[r²SCAN, harmonic, at constant volume] LiBC [P63/mmc]: r²SCAN-calculated harmonic lattice heat capacity C_v at 298 K = 39.0 J/(mol K)
[r²SCAN+D4, harmonic, at constant volume] AsSeS [P2_1/c, no. 14]: r²SCAN-calculated harmonic lattice heat capacity C_v at 298 K = 69.3 J/(mol K)
[r²SCAN, harmonic, at constant volume] TaHoN2 [P6_3/mmc, no. 194]: r²SCAN-calculated harmonic lattice heat capacity C_v at 298 K = 76.0 J/(mol K)
[r²SCAN, harmonic, at constant volume] Ta4WSi3 [I4/mcm]: r²SCAN-calculated harmonic lattice heat capacity C_v at 298 K = 176.8 J/(mol K)
[r²SCAN, harmonic, at constant volume] BiYO4 [P2/c, no. 13]: r²SCAN-calculated harmonic lattice heat capacity C_v at 298 K = 118.8 J/(mol K)
[r²SCAN, harmonic, at constant volume] Ti2PbO6 [Pbcn, no. 60]: r²SCAN-calculated harmonic lattice heat capacity C_v at 298 K = 171.0 J/(mol K)
[r²SCAN, harmonic, at constant volume] Ti4GeN3 [P6_3/mmc, no. 194], element: Ge: r²SCAN-calculated harmonic lattice heat capacity C_v at 298 K = 154.4 J/(mol K)
[r²SCAN+rVV10, harmonic, at constant volume] KWO3 [Pm-3m]: r²SCAN-calculated harmonic lattice heat capacity C_v at 298 K = 96.0 J/(mol K)
[r²SCAN+rVV10, harmonic, at constant volume] In7NaSb7 [P-3m1, no. 164]: r²SCAN-calculated harmonic lattice heat capacity C_v at 298 K = 363 J/(mol K)
[r²SCAN+rVV10, harmonic, at constant volume] Ti2ZnN [P63/mmc]: r²SCAN-calculated harmonic lattice heat capacity C_v at 298 K = 80.8 J/(mol K)
[r²SCAN, harmonic, at constant volume] ordered Sc1.5Al0.5N [P6_3/mmc, no. 194], element: Al, at: M: r²SCAN-calculated harmonic lattice heat capacity C_v at 298 K = 60.3 J/(mol K)
[r²SCAN, harmonic, at constant volume] GaGd3O [Pm-3m, no. 221]: r²SCAN-calculated harmonic lattice heat capacity C_v at 298 K = 116.5 J/(mol K)
[r²SCAN, harmonic, at constant volume] Ca6Cd2As2S5 [R-3m]: r²SCAN-calculated harmonic lattice heat capacity C_v at 298 K = 351 J/(mol K)
[r²SCAN, harmonic, at constant volume] cubic scandia (Sc2O3) [Ia-3, no. 206]: r²SCAN-calculated harmonic lattice heat capacity C_v at 298 K = 94.0 J/(mol K); vs lab value: heat capacity 94 J/(mol K) (cubic)
[r²SCAN, harmonic, at constant volume] PtPdS2 [Pmmm, no. 47]: r²SCAN-calculated harmonic lattice heat capacity C_v at 298 K = 86.8 J/(mol K)
[r²SCAN, harmonic, at constant volume] Pt3Th [Pm-3m, no. 221]: r²SCAN-calculated harmonic lattice heat capacity C_v at 298 K = 97.6 J/(mol K)
[r²SCAN+rVV10, harmonic, at constant volume] KCr2Te4 [R-3m]: r²SCAN-calculated harmonic lattice heat capacity C_v at 298 K = 168.0 J/(mol K)
[r²SCAN, harmonic, at constant volume] Y2BC2 [I4/mmm, no. 139]: r²SCAN-calculated harmonic lattice heat capacity C_v at 298 K = 92.5 J/(mol K)
[r²SCAN+rVV10, harmonic, at constant volume] Zr5As2Te4 [C2/m, no. 12]: r²SCAN-calculated harmonic lattice heat capacity C_v at 298 K = 262 J/(mol K)
[r²SCAN, harmonic, at constant volume] calcite-type InBO3 [R-3c]: r²SCAN-calculated harmonic lattice heat capacity C_v at 298 K = 79.0 J/(mol K)
[r²SCAN, harmonic, at constant volume] Ti3O3N2 [Cmcm, no. 63]: r²SCAN-calculated harmonic lattice heat capacity C_v at 298 K = 143.2 J/(mol K)
[r²SCAN, harmonic, at constant volume] Bi12HfO20 [I23]: r²SCAN-calculated harmonic lattice heat capacity C_v at 298 K = 696 J/(mol K)
[r²SCAN, harmonic, at constant volume] NaGa3N3H [P3m1]: r²SCAN-calculated harmonic lattice heat capacity C_v at 298 K = 136.8 J/(mol K)
[r²SCAN, harmonic, at constant volume] PtAs [P-3m1]: r²SCAN-calculated harmonic lattice heat capacity C_v at 298 K = 47.2 J/(mol K)
[r²SCAN+rVV10, harmonic, at constant volume] ZnLa3Si2 [Pnma, no. 62]: r²SCAN-calculated harmonic lattice heat capacity C_v at 298 K = 142.8 J/(mol K)
[r²SCAN, harmonic, at constant volume] In2TeSe4 [I4/m, no. 87]: r²SCAN-calculated harmonic lattice heat capacity C_v at 298 K = 168.0 J/(mol K)
[r²SCAN, harmonic, at constant volume] Sc2Ba3O5Te [P4/mmm, no. 123]: r²SCAN-calculated harmonic lattice heat capacity C_v at 298 K = 238 J/(mol K)
[r²SCAN, harmonic, at constant volume] Sc3N2 [R-3m, no. 166]: r²SCAN-calculated harmonic lattice heat capacity C_v at 298 K = 99.0 J/(mol K)
[r²SCAN+rVV10, harmonic, at constant volume] AuSb3 [R-3m]: r²SCAN-calculated harmonic lattice heat capacity C_v at 298 K = 98.0 J/(mol K)
[r²SCAN, harmonic, at constant volume] Pt7Ca8CF48 [R-3, no. 148]: r²SCAN-calculated harmonic lattice heat capacity C_v at 298 K = 1306 J/(mol K)
[r²SCAN+rVV10, harmonic, at constant volume] Hf4BN3 [Pm-3m, no. 221]: r²SCAN-calculated harmonic lattice heat capacity C_v at 298 K = 155.2 J/(mol K)
[r²SCAN, harmonic, at constant volume] Sc7GeS5 [Cmcm, no. 63]: r²SCAN-calculated harmonic lattice heat capacity C_v at 298 K = 292 J/(mol K)